DFT results

r2SCAN predicts that GdNi2Ge2 (I4/mmm) has a shear modulus of 52 GPa and a Young's modulus of 138 GPa.
PBE0 gives a Sr–vacancy defect pair (Sr$_{La}$–V$_{La}$) in A-type La$_{2}$O$_{3}$ (remark: the host may rearrange around Sr_La–v_La(-2); the host may rearrange around v_La(-1)) a pair binding energy (Sr$_{La}^{-1}$ + V$_{La}^{-1}$ ⇌ (Sr$_{La}$-V$_{La}$)$^{-2}$, positive means attraction) of 0.22 eV.
r2SCAN predicts that Li$_{8}$La$_{7}$Ge$_{10}$ (Cmmm) has an elastic stiffness C44 of 48.7 GPa, an elastic stiffness C55 of 59.2 GPa and an elastic stiffness C66 of 33.6 GPa.
PBEsol predicts that CsNa$_{2}$Bi (Pmmn) has a lowest Γ-point phonon frequency excluding acoustic modes (imaginary reported as negative) of 38.54 cm-1.
vdW-DF3-opt2 gives HgSbP (Cm) a mean density of states in a window of roughly ±0.4 eV centred on E$_{F}$ of 0.178 states/eV per atom.
MACE-MPA-0 (machine-learned potential) gives Y4CuO7 (C2/m) a lowest Γ-point phonon frequency excluding acoustic modes (imaginary reported as negative) of 99.12 cm-1.
r²SCAN+rVV10 predicts that amorphous Ta$_{2}$O$_{5}$–ZrO$_{2}$–GeO$_{2}$ (25 mol% Ta$_{2}$O$_{5}$, 50 mol% ZrO$_{2}$, 25 mol% GeO$_{2}$) (remark: a learned potential made the glass) has a mass density (ρ) of 6.280 g/cm3, a Young's modulus of 100.030 GPa, a ⟨CN_cation⟩ of 5.783, a mean bond distance of 2.016 angstrom and a formation energy relative to the pure elements of -3.015 eV/atom.
r²SCANh predicts that K$_{2}$NaCr$_{3}$H$_{12}$ (C2/c) has a computed band gap of 2.99 eV.
r2SCAN predicts that MnPd$_{2}$Al$_{6}$ (I4/mmm) (remark: the magnetic order is undecided) has a largest atomic magnetic moment of 3.08 μB, a saturation magnetisation μ_0M_s of 0.00 T, a Fermi-level spin polarization magnitude of 0.00 % and an energy gain of the FM state over the most stable alternative spin configuration of -1 meV per magnetic atom.
r2SCAN gives Y3RuPt2InSn2 (Amm2) a B$_{0}$ of 114 GPa.
r²SCAN+rVV10 with HSE06 band edges gives a bilayer with CH on top of CdI$_{2}$ a conduction band offset E$_{c}$(top layer) − E$_{c}$(bottom layer) of 2.50 eV.
r²SCAN+rVV10 shifted to the HSE06 gap predicts that C$_{22}$H$_{32}$Na$_{2}$O$_{16}$ (P$\bar{1}$) has a lowest photon energy with direct absorption coefficient α$_{dir}$ ≥ 1 μm⁻¹ of 4.28 eV, a computed energy difference ΔE (absorption onset minus band gap) of 0.02 eV, a lowest photon energy with direct absorption coefficient α$_{dir}$ ≥ 10 μm⁻¹ of 4.79 eV, an absorption coefficient at 589 nm from direct transitions of 0.00 per μm and an ideal solar cell efficiency η (thickness L = 0.5 μm, direct absorption) of 0.0 %.
r²SCAN+U predicts that BaFe$_{2}$(P$_{2}$O$_{7}$)$_{2}$ (P$\bar{1}$) has an elastic stiffness C24 of 3.9 GPa, an elastic stiffness C25 of 2.5 GPa, an elastic stiffness C26 of -15.7 GPa, an elastic stiffness C34 of 0.5 GPa, an elastic stiffness C35 of 1.4 GPa and an elastic stiffness C36 of -6.0 GPa.
r²SCAN+rVV10 gives C$_{24}$H$_{28}$N$_{4}$O$_{4}$ (P$\bar{1}$) a nearest-neighbour C–H distance of 1.08 angstrom, a nearest-neighbour O–N distance of 1.26 angstrom, a nearest-neighbour C–N distance of 1.28 angstrom and a nearest-neighbour spacing d(C–C) of 1.39 angstrom.
r²SCAN with spin–orbit coupling predicts that hole transport in olivine-type Ca$_{2}$SnS$_{4}$ has a maximum S²σ/τ at 300 K of 8.2 ×10¹⁰ W/(m K² s) and a maximum S²σ/τ at 600 K of 18 ×10¹⁰ W/(m K² s).
r2SCAN gives Ag$_{2}$SiSe$_{3}$ (Cc) a B$_{0}$ of 34 GPa.
r2SCAN predicts that Ra$_{3}$Sr$_{3}$Te$_{2}$O$_{4}$ (P$\bar{1}$) has a lowest Γ-point phonon frequency excluding acoustic modes (imaginary reported as negative) of 30.40 cm-1, an average high-frequency dielectric constant of 4.277 and a static refractive index n(0) averaged over directions of 2.068.
r2SCAN predicts that LaY$_{3}$ (Cmcm) has a saturation magnetisation μ_0M_s of 0.18 T and a spin polarization at E$_{F}$ of 2 %.
r²SCAN+rVV10 gives La$_{8}$GeP$_{5}$ (I$\bar{4}$) a V$_{zz}$(Ge) of 1.92 ×10²¹ V/m², an EFG asymmetry (Ge) of 0.00, a modulus of the germanium nuclear quadrupole coupling e²Qq/h of 9.09 MHz and a highest Ge NQR frequency of 1.51 MHz.
rev-vdW-DF2 gives Er$_{2}$SI$_{2}$ (R$\bar{3}$m) (remark: 4f moments left out) a magnetization M of 0.00 μ_B/atom.
r²SCAN+U predicts that FeSeO$_{4}$ (Pnma) has a largest on-site spin moment (sphere-integrated) of 3.43 μB, an average spin splitting within 1 eV below the valence band maximum of 0.004 eV, an avg. spin splitting (CBM to CBM + 1 eV) of 0.045 eV and an energy change from the most favourable altermagnetic order to the most favourable competing order of 2.0 meV per magnetic atom.
PBEsol predicts that Be at the Al position (Be$_{Al}$) in C11b Cr$_{2}$Al (1 out of 9) has a ΔE$_{sub}$ of 0.88 eV.
r2SCAN gives La$_{2}$Ni$_{3}$ (Cmcm) a computed band gap of 0.00 eV.
r²SCAN+rVV10 predicts that KYS$_{2}$ (R$\bar{3}$m) has a mean on-site interatomic force constant (IFC) for K of 42 N/m, a mean on-site interatomic force constant (IFC) for Y of 138 N/m and a mean on-site interatomic force constant (IFC) for S of 99 N/m.